DFT (r2SCAN) gives Cu2TiP2 (space group P-3m1) a ρλ along the worst axis of 48.4 ×10⁻¹⁶ Ω m².